DFT results

r²SCAN+U run on NaMn2VF8 (Cmmm) finished: unit cell volume = 311.0 Å³, number of formula units Z = 2, volume per atom = 12.96 Å³